r2SCAN+U gives Ti2Sr2O5 (Cmmm, No. 65) a Sr-site Vzz of 1.32 ×10²¹ V/m², a ηQ(Sr) of 0.55, an absolute value of the nuclear quadrupole coupling constant of strontium of 9.70 MHz, a highest pure quadrupole resonance frequency of strontium of 1.58 MHz, a Ti-site Vzz of 3.05 ×10²¹ V/m² and a ηQ(Ti) of 0.91.
r2SCAN meta-GGA predicts that the Sc6Se2S(001) surface (P21/c, No. 14) (outermost layer Sc, subsurface Sc and S) has a vacuum work function of 3.15 eV.
r2SCAN meta-GGA predicts that Au2CaSi2 (I4/mmm, No. 139) has a r.m.s. band velocity at the Fermi level of 0.97 ×10⁶ m/s, a logarithmic average phonon frequency ω_log of 13 meV, a root-mean-square phonon energy ħω_2 weighted by electron–phonon coupling of 21 meV, a λ⟨(ħω)²⟩ of 170 meV², an energy below which phonons contribute 50% of the EPC constant λ of 8.5 meV and an energy of the highest-frequency phonon mode of 56 meV.
DFT (PBEsol) predicts that In2ScRbCl6 (R3, No. 146) has an average volume per atom of 31.6 Å³/atom.
HSE06 hybrid DFT predicts that fluorine incorporated on the nitrogen site in melt-quenched amorphous Al50N50 (site average) (remark: this method failed its lab check in oxides; a learned potential made the glass; the carrier often lies away from the defect) has an E(2+/0) - E_VBM of 2.33 eV and an E_CBM - E(2+/0) of 1.19 eV.
r2SCAN meta-GGA predicts that TlMnAuS2 (Cmme) has a valence-band separation Ev1 − Ev2 within the VBM spin channel of 0.00 eV.
r2SCAN meta-GGA predicts that Ca4As2HBr (R-3m, No. 166) (ordered R-3m structure with 20% unlike-atom pairs) has a mass density of 3.096 g/cm³, a mean nearest-neighbor separation of 2.868 Å, an a-axis lattice constant of 4.232 Å and a lattice parameter c of 81.14 Å.
r2SCAN+U+rVV10 gives KMgNiCl6 (C2) a ΔHf of -1.48 eV per atom.
r2SCAN meta-GGA gives ZnCuP2O7 (P-1, No. 2) a rigidity modulus of 53.4 GPa, a Young's modulus of 140 GPa, a ν of 0.31, a mass density of 4.23 g/cm³, a bulk modulus (K) of 115 GPa and a universal anisotropy of 1.2.
r2SCAN+rVV10 predicts that Y5SnSe4 (I4/m) has a bulk modulus of 78 GPa.
r2SCAN+rVV10 with HSE06 band edges predicts that antisite sulfur on the tellurium sublattice in Cd3TeS2 (Fdd2, No. 43) (at the defect's most favorable μ limit) has a charge-state 0 formation energy (EF at the VB maximum) of -0.04 eV.
DFT (PBEsol) predicts that Li5Ba4B30 (P4/m) (remark: the magnetic order is undecided) has a net magnetization of 0.00 μ_B/atom.